Calculated properties

When perovskite CaTiO3 in Pnma is calculated with derived from a search for surface states (r2SCAN) (remark: may differ on a face or cut of like energy), the share of the crystal's semilocal gap that the face keeps is 91 %.